Simulation summary

Compound; Symmetry; Functional; m_e* [m₀]
FrLiMgTe2; I-4m2; r²SCAN+rVV10; 0.39
V(CO3)2 (vanadium(IV) carbonate); P21/c, monoclinic; r²SCAN+U; 2.80
AlIn2ScN4; P4/mmm, tetragonal; SCAN; 0.15
Mg2LiGeO3N; Pmn21, orthorhombic; r²SCAN; 0.38